Simulation summary

* C20H17NO (space group P-1): r2SCAN+rVV10 N quadrupolar coupling constant C_Q (absolute value) 4.45 MHz, highest-frequency N NQR line 3.57 MHz
* Y2SiP (space group Cmcm): Boltzmann equation in r2SCAN wave-like tunneling fraction of the lattice thermal conductivity at 300 K from the Boltzmann transport equation with r2SCAN 0.82 %, r2SCAN Boltzmann-equation mean phonon linewidth relative to frequency at 300 K 0.83 %
* Ta3PtN (space group Cmcm): DFT (r2SCAN) (remark: metallic, and in good metals electrons carry most of the heat) K/G 4.47, v_l 4.61 km/s, transverse wave speed c_T 1.91 km/s, average speed of sound 2.17 km/s, Θ_D 263 K, amorphous limit of the lattice thermal conductivity 0.78 W/(m K)
* O3-LiCrO2, +0.8% axial strain in the [0001] direction: DFT (r2SCAN) (remark: not the ground state) magnetization M 0.75 μB per atom
* ZnFe(CO3)2 (space group P-1): r2SCAN+U ΔE to next VB (same spin) 0.84 eV
* Be4Te3Se(114) surface (space group P-4m2), Be4Te3Se termination above Be4Te3Se, from the bulk band edges: hybrid DFT (HSE06) surface EA 3.11 eV
* Y2O2(CO3) (space group Ama2): r2SCAN shifted to the HSE06 gap refractive index n (λ → ∞) 1.83, clamped-ion dielectric permittivity ε(∞) 3.34, n at 589 nm 1.85, static electronic birefringence 0.067, Δn at 589 nm 0.069, Abbe no. 53
* beta-MnS: B3LYP maximum phonon frequency at Γ with the non-analytical term correction 333 cm^-1, ω_LO(Γ) 333 cm^-1
* Ba2AlSbO6(311) surface (space group Fm-3m), a half layer of Sb termination above BaO3: DFT (r2SCAN) perpendicular relaxation of the outermost antimony atoms away from the slab's central plane 0.40 Å
* DyMg2In3 (space group Cmmm): DFT (r2SCAN) (remark: 4f levels left out) calculated bandgap 0.00 eV
* KGe2Te4 (space group Cm): r2SCAN+rVV10 VBM-referenced center of mass of the occupied Te 5s partial DOS -10.50 eV, 5p-projected electron count per Te site in the occupied bands 4.3, VBM-referenced center of mass of the occupied Te 5p partial DOS -1.92 eV
* P-62m TaN (10-11)/Fddd Sc2S3 (001) interface: r2SCAN+rVV10 (remark: this method failed a lab check: work of separation) separation work 1.34 J/m^2
* KNa4SbO5 (space group C2/m): r2SCAN shifted to the HSE06 gap refractive index for 589 nm light polarised at an angle of 5° to the a-axis 1.70, n_b(589 nm) 1.72, refractive index n for 589 nm light polarised almost normal to the a–b plane 1.75
* V3Co2Ga2 (space group R-3m): DFT (r2SCAN) mean atomic volume 12.6 Å³/atom
* tugarinovite (MoO2): r2SCANh maximum local moment m_max 0.49 μ_B, saturation magnetization 0.00 T
* Sr2MgAg (space group P4/mmm): DFT (r2SCAN) first-neighbor distance r(Sr–Ag) 3.40 Å, first-neighbor distance r(Sr–Mg) 3.62 Å